| Formula | Theory | Remark | Result |
|---|---|---|---|
| P42/mnm IrO2(110) on R-3m SrNiF6(11-20) | r2SCAN+rVV10 | this method failed a lab check: work of separation | ideal work of separation (W_sep) 0.88 J/m2 |
| P-3m1 MgCl2(0001) on I-42d CuAlTe2(103) | r2SCAN+rVV10 | - | ideal work of separation (W_sep) 0.115 J/m2; shortest interatomic distance across the interface 3.57 angstrom; interface dipole potential step ΔV -0.0591 eV |
| I4/mmm In(101) on Cmce Ga(100) | r2SCAN+rVV10 | - | ideal work of separation (W_sep) 1.09 J/m2; shortest interatomic distance across the interface 2.82 angstrom; contact potential difference Φ(In) − Φ(Ga) -0.450 eV |
| Pm-3m BaZrO3(110) on F-43m ZnTe(110) | r2SCAN+rVV10 | - | ideal work of separation (W_sep) 1.07 J/m2; shortest interatomic distance across the interface 1.96 angstrom; interface dipole potential step ΔV -1.66 eV |
| CoAl(110) on a TaN(11−20) (ε-TaN structure) substrate | r2SCAN+rVV10 | - | separation work 2.51 J/m2; min(W_sep, 2γ_metal) 2.51 J/m2; equilibrium contact angle 93 degrees; interfacial distance 1.72 angstrom |
| Ir(001) on Sr-ended SrHfO3(101) (orthorhombic perovskite structure) | r2SCAN+rVV10 | this method failed a lab check: a work of adhesion's change between two substrates | separation work 1.47 J/m2; min(W_sep, 2γ_metal) 1.47 J/m2; equilibrium contact angle 126 degrees |
| Fm-3m LaS(100) on I4/mcm CuAl2(110), fit 2 | r2SCAN+rVV10 | - | ideal work of separation (W_sep) 1.64 J/m2; shortest interatomic distance across the interface 2.47 angstrom; contact potential difference Φ(LaS) − Φ(CuAl2) -2.44 eV |
| hexagonal MoS2(0001) with a fcc Co(111) overlayer | r2SCAN+rVV10 | this method failed a lab check: work of separation | ideal work of separation (W_sep) 1.15 J/m2 |
| P-3m1 CaMg2As2(0001) on I-42d CuGaS2(110) | r2SCAN+rVV10 | - | ideal work of separation (W_sep) 0.853 J/m2; shortest interatomic distance across the interface 2.37 angstrom; interface dipole potential step ΔV -1.70 eV |
| Cu2CdSiTe4(110) with a Na2HgO2(001) overlayer | r2SCAN+rVV10 | - | ideal work of separation (W_sep) 0.29 J/m2; shortest interatomic distance across the interface 1.88 angstrom; interface dipole potential step ΔV -1.46 eV |
| BaHfN2(001) with an InAs(110) overlayer | r2SCAN+rVV10 | - | ideal work of separation (W_sep) 0.42 J/m2; shortest interatomic distance across the interface 3.30 angstrom; interface dipole potential step ΔV 1.83 eV |
| BaZnF4(010) with a CuInSe2(110) overlayer | r2SCAN+rVV10 | - | ideal work of separation (W_sep) 0.57 J/m2; shortest interatomic distance across the interface 2.25 angstrom; interface dipole potential step ΔV 0.93 eV |
| Ge(110) with a HfRu(110) overlayer | r2SCAN+rVV10 | this method failed a lab check: work of separation | ideal work of separation (W_sep) 3.31 J/m2 |
| Fm-3m Al(111) on P-31c Ti6O(0001), fit 2 | r2SCAN+rVV10 | - | ideal work of separation (W_sep) 4.18 J/m2; shortest interatomic distance across the interface 2.82 angstrom; contact potential difference Φ(Al) − Φ(Ti6O) -0.445 eV |
| ZnO(0001)A with a Sr2NBr(0001) overlayer | r2SCAN+rVV10 | - | ideal work of separation (W_sep) 0.971 J/m2; shortest interatomic distance across the interface 2.45 angstrom |
| Si(100) with a Bi2Te2S(0001) overlayer, coincidence cell 4 | r2SCAN+rVV10 | - | ideal work of separation (W_sep) 0.681 J/m2; shortest interatomic distance across the interface 2.60 angstrom |